Computed values

Crystal; Space group; Theory; Result
NbZrCrN3; I4mm; DFT (PBE); "cell volume V 130.3 Å³; number of atoms in the cell 12"
Mg27PoSe26; Fm-3m; DFT (r2SCAN); cell volume V (Z = 4) 4493 Å³
Ba2MgMoO6; Fm-3m; hybrid DFT (HSE06); "cell volume V 526.8 Å³; number of formula units Z 4"
magnesium cadmium selenide (MgCd3Se4); P-43m; DFT (r2SCAN); "cell volume V 225.3 Å³; number of formula units Z 1"
intermetallic Y4NiCu3; Pmm2; DFT (r2SCAN); cell volume V (8 atoms) 169.0 Å³
uranium iron germanide (U3Fe2Ge7); Cmmm; DFT (r2SCAN); "cell volume V 444.7 Å³; number of formula units Z 2"
indium oxide (In2O3); P63/mmc; DFT (PBEsol); cell volume V (10 atoms) 134.2 Å³
sodium beryllium arsenide (NaBeAs); P63/mmc; DFT (r2SCAN); "cell volume V (6 atoms) 112.0 Å³; volume per atom 18.67 Å³"
Mg3SiO4F2; P-1; hybrid DFT (HSE06); cell volume V (Z = 2) 203.2 Å³
La11Y12SbO24(O2)12; Cm; DFT (r2SCAN); cell volume V (Z = 2) 2032 Å³
magnesium oxide (MgO); P3m1; DFT (r2SCAN); cell volume V (12 atoms) 142.2 Å³
Ba2Ge3AsF2; P4mm; DFT (PBEsol); "cell volume V (Z = 1) 174.7 Å³; volume per atom 21.84 Å³"
RbCN; Pmmn; DFT (r2SCAN); "cell volume V 157.8 Å³; number of formula units Z 2; volume per atom 26.30 Å³"
NbIr3; Pm-3m; DFT (LDA); cell volume V (4 atoms) 57.18 Å³
2H-WTe2; P63/mmc; rev-vdW-DF2; "cell volume V (Z = 2) 154.8 Å³; volume per atom 25.79 Å³"
tin selenohypodiphosphate (Sn2P2Se6); P21/c; hybrid DFT (HSE06); "cell volume V (20 atoms) 541.2 Å³; volume per atom 27.06 Å³"
Li6Bi2SC4O16; Fd-3; DFT (PBEsol); "cell volume V 2546 Å³; number of atoms in the cell 232"
ScZr3C3Br2; P21/m; DFT (r2SCAN); "cell volume V 307.1 Å³; number of atoms in the cell 18; volume per atom 17.06 Å³"
rubidium copper fluoride (RbCuF6); R-3m; PET-MAD-S 1.6 (machine-learned potential); cell volume V (hexagonal axes, 24 atoms) 361.6 Å³
TeS5; C2; r2SCAN+rVV10; "cell volume V 310.9 Å³; number of formula units Z 2"
intermetallic Al2LaPtGa; I4mm; PET-MAD-S 1.6 (machine-learned potential); cell volume V (Z = 2) 200.4 Å³
wurtzite SiGe; -; PET-OMat-S (machine-learned potential); "cell volume V 87.81 Å³; number of formula units Z 2"
tantalum indium boride (TaInB4); Pmmm; MACE-MPA-0 (machine-learned potential); "cell volume V 61.43 Å³; number of formula units Z 1; volume per atom 10.24 Å³"
Y4P3Bi; Pm-3m; PET-MAD-S 1.6+D3(BJ) (machine-learned potential); "cell volume V 198.1 Å³; number of atoms in the cell 8; volume per atom 24.76 Å³"
AcScSO6; P312; DFT (PBEsol); "cell volume V 115.1 Å³; number of formula units Z 1; volume per atom 12.79 Å³"
neodymium zirconium nitride (Nd2Zr3N3); P4/n; DFT (r2SCAN); cell volume V (80 atoms) 1466 Å³
strontium palladium hydride (Sr2PdH4); I4/mmm; SevenNet-l3i5+D3(BJ) (machine-learned potential); cell volume V (14 atoms) 200.1 Å³
intermetallic TiFeIrZn; F-43m; DFT (LDA); cell volume V (16 atoms) 202.7 Å³
zinc molybdenum sulfide (ZnMoS4); P2/c; r2SCAN+rVV10; cell volume V (12 atoms) 244.3 Å³
barium lutetium palladium oxide (BaLu2PdO5); P4/mbm; hybrid DFT (HSE06); cell volume V (Z = 2) 241.5 Å³
Y2TaAsO8; Cm; PET-OMAD-S (machine-learned potential); cell volume V (Z = 2) 290.5 Å³
lanthanum manganese gold silicide (La2Mn3AuSi4); P-4m2; SevenNet-0 (machine-learned potential); "cell volume V 178.9 Å³; number of atoms in the cell 10"